DFT results

At the DFT-r2SCAN level, tetragonal intermetallic ScHfZn2 in No. 123 shows a log moment slope with log volume of 11.1 and a hydrostatic bulk modulus of 101 GPa.

According to HSE06 with spin–orbit coupling, an InAs1−xPx (x = 0.8125)/InxGa1−xAs (x = 0.3125) heterostructure, pseudomorphic on InP(001) has an electron barrier from the first layer into the second of -0.193 eV, a hole barrier from the first layer into the second of -0.384 eV, a calculated first layer's gap of 1.166 eV and a calculated second layer's gap of 0.589 eV.

At the DFT-r2SCAN level, orthorhombic intermetallic CoZn5 in No. 65 shows a shear modulus of 41.1 GPa, a Young's modulus of 110 GPa, a Poisson ratio of 0.34, a density of 8.15 g/cm³, a hydrostatic bulk modulus of 110 GPa and a universal anisotropy index of 3.1.

At the r2SCAN+rVV10 level, a-Al0.5Mg0.29Si0.21O1.46 (remark: a learned potential made the glass) shows a density of 2.929 g/cm³, a Young's modulus of 119.476 GPa, a mean coordination of the cations of 4.432, a mean bond length of 1.842 Å and a formation energy of -3.105 eV/atom.

At the HISS level, tetragonal YScAs2O8 in No. 119 shows an elastic constant C44 of 78.45 GPa, a Poisson's ratio (Hill average) of 0.302, a longitudinal speed of sound in a polycrystal of 7.307 km/s, a transverse speed of sound in a polycrystal of 3.892 km/s and an elastic Debye temperature of 562.9 K.

At the r2SCAN+rVV10 level, rhombohedral gallium chromium vanadium telluride (GaCr3VTe8) in No. 160 (remark: metallic, and in good metals electrons carry most of the heat) shows a bulk over shear modulus of 2.11, a longitudinal sound speed of 3.44 km/s, a transverse sound speed of 1.85 km/s, a mean sound speed of 2.07 km/s, a Debye temperature of 206 K and a minimum lattice thermal conductivity of 0.44 W/(m K).

At the DFT-r2SCAN level, the (1 1 2) surface plane of tetragonal intermetallic HfPd2 in No. 139 shows a surface energy of 1.81 J/m².

At the DFT-r2SCAN level, triclinic Ba2PN3 in No. 2 shows an energy above hull of 0.0 meV/atom, a cohesive energy of 4.75 eV/atom and a density of 5.58 g/cm³.

At the DFT-r2SCAN level, MgRh3B in Amm2 shows a reflectance (450 nm) of 55 %, a reflectance (550 nm) of 57 %, a reflectance (633 nm) of 57 % and a reflectance (650 nm) of 57 %.

At the r2SCAN+rVV10 level, CsCl-type PrCd(110) on top of tetragonal Ga2AsP(100) [zincblende (110)] (remark: this method failed a lab check: work of separation) shows a work of separation of 2.09 J/m².

According to DFT-r2SCAN, PrPt4B in P6/mmm has a permittivity at 633 nm (ε1) of -4.0 and a permittivity at 633 nm (ε2) of 25.

According to DFT-r2SCAN, Li3Zn2PtO6 in C2/m has a magnetic moment of 0.08 μB per atom.

According to r2SCAN shifted to the HSE06 gap with spin–orbit coupling, cubic Pb2YSbO6 in No. 225 has a refractive index at long wavelengths of 2.35, an electronic permittivity of 5.51, a refractive index at 589 nm of 2.47, a Abbe number of 14, an onset of direct absorption at 1 per μm of 3.25 eV and a calculated onset above band gap of 0.01 eV.

According to r2SCAN+U, Ruddlesden–Popper SrTb2Fe2O7 (remark: 4f levels left out) has an energy above hull of 0.0 meV/atom, a density of 7.05 g/cm³ and a net moment without 4f moments of 0.00 μB per formula unit.

According to DFT-HSE06, a vacant Zn site in rhombohedral ordered ZnSe0.25S0.75 in No. 160 (position 3a, x/a = 0, y/b = 0, z/c = 0) has a transition level above valence band (+2/0) of 0.23 eV, a transition level below conduction band (+2/0) of 2.49 eV, a transition level above valence band (0/-1) of 0.46 eV, a transition level below conduction band (0/-1) of 2.26 eV, a transition level above valence band (-1/-2) of 1.19 eV and a transition level below conduction band (-1/-2) of 1.53 eV.

At the DFT-r2SCAN level, the (10-10) surface plane of hexagonal intermetallic Ti7Al in No. 187 shows a surface energy of 2.09 J/m².

According to r2SCAN+rVV10, orthorhombic Na5OI2Br in No. 71 has a formation energy of -1.49 eV per atom.

According to r2SCAN+rVV10, RbCuSe4 in P212121 has an electron mass (along a) of 0.26 m_e, an electron mass (along b) of 7.0 m_e and an electron mass (along c) of 8.6 m_e.

According to DFT-r2SCAN, tetragonal tungsten arsenide (W5As4) in No. 87 has a calculated band gap of 0.00 eV.

According to DFT-HSE06, cubic ordered Al0.5Ga0.5Co in No. 225 has a lowest optical phonon at the zone centre (negative if imaginary) of 247.0 cm⁻¹.

According to r2SCAN+rVV10, I4/m Zr5Te4(110) on Pnma GdGaO3(001) (remark: this method failed a lab check: work of separation) has a work of separation of 1.29 J/m².

At the AM05 level, monoclinic SrCaY2Au4Zn4 in No. 12 shows a calculated band gap of 0.00 eV.

At the MACE-MPA-0+D3(BJ) (machine-learned potential) level, Al7P5As2 in I-4m2 shows a lowest optical phonon at the zone centre (negative if imaginary) of 70.55 cm⁻¹.

At the HSE06 with spin–orbit coupling level, p-type carriers in tetragonal strontium palladium titanium oxide (Sr2PdTiO6) in No. 87 shows a Seebeck coefficient at 300 K (doping 1e+18 per cm³) of 753 μV/K, a Seebeck coefficient at 300 K (doping 1e+19 per cm³) of 555 μV/K, a Seebeck coefficient at 300 K (doping 1e+20 per cm³) of 360 μV/K and a Seebeck coefficient at 300 K (doping 1e+21 per cm³) of 181 μV/K.